- KS6 [P1]: r2SCAN+rVV10 density ρ 2.00 g/cm^3, energy above the convex hull of competing phases 32 meV atom⁻¹, E_coh 3.10 eV per atom
- Ni5Fe7 [#123]: r²SCAN density ρ 8.38 g/cm^3, energy above the convex hull of competing phases 15 meV atom⁻¹, E_coh 4.74 eV per atom, electronic density of states at the Fermi level N(EF) 0.63 per eV per atom
- BeCu64 [#225], no spin: r²SCAN density ρ 9.08 g/cm^3, E_coh 3.86 eV per atom, electronic density of states at the Fermi level N(EF) 0.269 per eV per atom
- PbSr3O [#194]: r²SCAN density ρ 5.69 g/cm^3, energy above the convex hull of competing phases 29 meV atom⁻¹, E_coh 3.84 eV per atom
- Ag3Cl2F [#139]: r²SCAN density ρ 5.94 g/cm^3, energy above the convex hull of competing phases 15 meV atom⁻¹, E_coh 2.81 eV per atom
- VOCl [#59]: r2SCAN+U+rVV10 density ρ 3.46 g/cm^3, energy above the convex hull of competing phases -27 meV atom⁻¹; vs lab value: density = 3.45 g/cm³ (X-ray density)
- GaTi4C5 [#156]: r²SCAN density ρ 5.03 g/cm^3, energy above the convex hull of competing phases 299 meV atom⁻¹, E_coh 6.45 eV per atom, electronic density of states at the Fermi level N(EF) 0.24 per eV per atom
- RuMnTiSi [#216]: r²SCAN density ρ 7.56 g/cm^3